Cu3TiF8 [P1] by r2SCAN+U → calculated least direct gap 0.62 eV
tetragonal Y<sub>4</sub>ScAs<sub>5</sub> (100) [I4/m], d<sub>slab</sub> = 9.0 Å by BLYP → surface ionization energy 3.77 eV
triclinic Sb<sub>8</sub>Se<sub>9</sub>S<sub>3</sub> (001) [P-1], outermost layer 2 Se, subsurface 2 Sb and Se, from the bulk band edges by HSE06 → surface ionization energy 5.55 eV
tetragonal SrCoRuGe<sub>2</sub> [I-4m2] by PBEsol → lowest optical phonon at the zone centre (negative if imaginary) 131.8 cm⁻¹, resistivity from phonons at 300 K (in the basal plane) 36.61 μΩ cm, resistivity from phonons at 300 K (along c) 15.24 μΩ cm, electron-phonon coupling constant λ 0.268, electrons' mean free path at 300 K 7.501 nm
rhombohedral Y<sub>2</sub>Rh<sub>3</sub>Ir [R-3m] by r2SCAN → reflectance (450 nm) 63 %, reflectance (550 nm) 64 %, reflectance (633 nm) 68 %, reflectance (650 nm) 69 %
W<sub>3</sub>MoS<sub>4</sub>Te<sub>4</sub>, substitutional Se impurity at the S site (site 2 of 2) in a sheet, 1-in-12 replacement by PBEsol → electron affinity 3.72 eV
C8H12MnN10O2 [Cc] by r2SCAN+rVV10 → nearest neighbours (N–H) 1.04 Å, nearest neighbours (C–H) 1.09 Å, nearest neighbours (C–O) 1.24 Å, nearest neighbours (N–N) 1.29 Å, nearest neighbours (C–N) 1.33 Å, nearest neighbours (Mn–N) 2.18 Å
orthorhombic SbOF [Pna2<sub>1</sub>] by G0W0+BSE → binding energy of the lowest direct exciton 0.840 eV, energy of the lowest bright exciton 4.692 eV, refractive index at 589 nm with excitons 2.029
tetragonal SrPdPtSi<sub>2</sub> [I-4m2], Pd 3d core electrons, reference: palladium, in space group 225 by r2SCAN → binding energy from the Fermi level 336.79 eV, binding energy shift 1.71 eV, initial state part of the shift 1.16 eV, screening part of the shift 0.55 eV
monoclinic Sc<sub>2</sub>Se<sub>3</sub> [P2<sub>1</sub>/m] by HSE06 → calculated band gap 1.84 eV [observed: Sc2Se3 (Fddd): band gap = 2.13 eV]
orthorhombic C<sub>8</sub>H<sub>16</sub>Br<sub>4</sub>S<sub>4</sub>Sn [Cmcm] by r2SCAN+rVV10 shifted to the HSE06 gap → calculated onset above band gap 0.18 eV, onset of direct absorption at 10 per μm 2.73 eV, direct absorption at 589 nm 0.00 per μm, efficiency of an ideal solar cell 0.5 μm thick by direct absorption 10.0 %
trigonal Hf<sub>3</sub>NbC<sub>2</sub>As<sub>2</sub> [P3m1] by r2SCAN → resistivity times mean free path along worst axis 26.2 ×10⁻¹⁶ Ω m²